Simulation summary

Task: estimate the r²SCAN result for FeCoSb [I4/m].
Answer: cell volume 430.3 Å³ and number of atoms in the cell 24

Q: What does r²SCAN give for CaZn6Ge2 [P4/mmm, no. 123]?
A: The unit cell volume is 152.3 Å³ and the number of formula units Z is 1.

Task: estimate the r²SCAN result for wurtzite CuH.
Answer: volume of the unit cell (4 atoms) 31.48 Å³

Task: estimate the GGA-PBEsol result for K3Sb [P63/mmc, no. 194].
Answer: cell volume V (8 atoms) 335.4 Å³

Q: What does r2SCAN+SOC give for Ag2Se3 [Immm, no. 71]?
A: The volume of the conventional unit cell is 226.8 Å³ and the number of formula units Z is 2.

Q: What does r2SCAN+rVV10 give for Bi2S5 [C2]?
A: The unit cell volume is 1501 Å³, the number of formula units Z is 8 and the volume per atom is 26.81 Å³.

Task: estimate the RPBE result for rock-salt NaBr [Fm-3m].
Answer: unit cell volume 237.0 Å³, number of formula units Z 4 and volume per atom 29.63 Å³

Task: estimate the r²SCAN result for Na2ZnS2 [Ibam].
Answer: conventional cell volume 417.2 Å³ and number of formula units Z 4

Task: estimate the GGA-PBEsol result for Cs2Ge2O3 [R-3m, no. 166].
Answer: unit cell volume (hexagonal axes, 21 atoms) 487.7 Å³

Task: estimate the SCAN+rVV10 result for HgTe [P42/mnm, no. 136].
Answer: volume of the unit cell 286.2 Å³, number of atoms in the cell 8 and volume per atom 35.77 Å³

Q: What does SevenNet-l3i5 (machine-learned potential) give for HgMg3S3Te [Cm, no. 8]?
A: The volume of the unit cell is 423.7 Å³ and the number of formula units Z is 2.

Task: estimate the GGA-PBE result for BaLa3SnSb [P4/nmm, no. 129].
Answer: unit-cell volume (Z = 2) 437.2 Å³ and volume per atom 36.43 Å³

Q: What does r²SCAN give for Mg4SbAs7 [P1, no. 1]?
A: The cell volume is 334.4 Å³, the number of formula units Z is 1 and the volume per atom is 27.87 Å³.

Q: What does PET-MAD-S 1.6 (machine-learned potential) give for Cs2RbZn12As9 [Cmmm, no. 65]?
A: The unit cell volume (Z = 2) is 1099 Å³.

Task: estimate the GGA-PBEsol result for Pb3Hg2SSe4 [R3m, no. 160].
Answer: unit cell volume (hexagonal axes) 765.4 Å³ and number of atoms in the cell 30

Task: estimate the r²SCAN result for Rh21NiPt2 [Immm, no. 71].
Answer: volume of the conventional unit cell (48 atoms) 660.1 Å³